Calculated properties

compound; symmetry; functional; result
SrMnO(BO3); No. 62; r²SCAN+U; "rms displacement at 298 K (Sr, a) 0.078 Å; rms displacement at 298 K (Sr, b) 0.097 Å; rms displacement at 298 K (Sr, c) 0.071 Å; rms displacement at 298 K (Mn, a) 0.083 Å; rms displacement at 298 K (Mn, b) 0.066 Å; rms displacement at 298 K (Mn, c) 0.067 Å"
Ba4FeRuO8; No. 65; r²SCAN+U; "rms displacement at 298 K (Ba, a) 0.081 Å; rms displacement at 298 K (Ba, b) 0.073 Å; rms displacement at 298 K (Ba, c) 0.082 Å; rms displacement at 298 K (Fe, a) 0.075 Å; rms displacement at 298 K (Fe, b) 0.069 Å; rms displacement at 298 K (Fe, c) 0.075 Å"
ErTi2Ga4; I4/mmm; r²SCAN; "rms displacement at 298 K (Er, c) 0.102 Å; rms displacement at 298 K (Er, perpendicular to c) 0.075 Å; rms displacement at 298 K (Ti, c) 0.068 Å; rms displacement at 298 K (Ti, perpendicular to c) 0.076 Å; rms displacement at 298 K (Ga, c) 0.115 Å; rms displacement at 298 K (Ga, perpendicular to c) 0.076 Å"
ScSi4B18C; No. 12; r²SCAN; "rms displacement at 298 K (B, a) 0.059 Å; rms displacement at 298 K (B, b) 0.059 Å; rms displacement at 298 K (B, c) 0.059 Å; rms displacement at 298 K (C, a) 0.053 Å; rms displacement at 298 K (C, b) 0.054 Å; rms displacement at 298 K (C, c) 0.053 Å"